Simulation summary

orthorhombic VCdNaO₄ (Cmcm, #63), (0 1 0) slab, terminated by 2 O, with Na beneath by r2SCAN => surface formation energy 0.65 J/m2
tetragonal Zn₁₂Hf (I4/mmm, #139) by r2SCAN => CIELAB lightness 82, CIELAB a* -1, b* -4, chroma (C*ab) 4
hexagonal Cu₃Mg₂Ca (P6₃/mmc, #194) by r2SCAN => spectral reflectance R(λ) at 450 nm 63 %, spectral reflectance R(λ) at 550 nm 69 %, spectral reflectance R(λ) at 633 nm 80 %, spectral reflectance R(λ) at 650 nm 80 %
MoCo2Pt (I-4m2) by r2SCAN => formation energy per atom -0.06 eV atom⁻¹
trigonal ordered Mg₀.₅Hg₀.₅S (P3m1, #156) by r2SCAN => constant-volume specific heat (Cv, 298 K) 0.315 kJ/(kg K)
tetragonal Pt₂IrThB (P4mm, #99) by r2SCAN => Wulff shape elongation 1, flatness of the minimum-surface-energy crystal shape 1.06, Wulff area fraction of the main facet family 62 %, weighted surface energy of the Wulff shape 1.58 J/m2, ΔEf (5 nm particle) -0.735 eV atom⁻¹, equilibrium crystal shape (ECS) sphericity Ψ 0.92
rhombohedral Ga₂CdSiO₆ (R3, #146) by MACE-MPA-0 (machine-learned potential) => average volume per atom 10.3 A^3/atom
rhombohedral DyTlSe₂ (R-3m, #166) by HSE06 (remark: without spin-orbit coupling) => HSE06 hole DOS mass 0.28 m0, m*_DOS,e (HSE06) 2.38 m0, valence band complexity factor Nv*K* from HSE06 1.1, minimum effective mass of holes over all directions at the HSE06 level 0.15 m0, HSE06 hole effective mass along the heaviest direction 0.41 m0, smallest HSE06 direct gap between the top two valence bands near the band edge 1.15 eV
TiV14W (Cmmm) by r2SCAN => intraband plasma frequency 5.09 eV, Fermi-surface rms average of vF 3.15 ×10⁵ m/s, bulk resistivity × electron mean free path 6.71 ×10⁻¹⁶ Ω m², minimum plasma frequency 4.25 eV, ωp,max 6.13 eV, ρλ along the most favorable axis 4.58 ×10⁻¹⁶ Ω m²
tetragonal Al₂Ni₉Cr (P4/mmm, #123) by r2SCAN => spectral reflectance R(λ) at 450 nm 63 %, spectral reflectance R(λ) at 550 nm 67 %, spectral reflectance R(λ) at 633 nm 69 %, spectral reflectance R(λ) at 650 nm 70 %
rhombohedral InPt₂Sr (R-3m, #166) by r2SCAN => formation energy per atom -0.79 eV atom⁻¹
Pt5Au (P4/mmm) by r2SCAN => ⟨ε2^inter⟩ (800–2500 nm) 61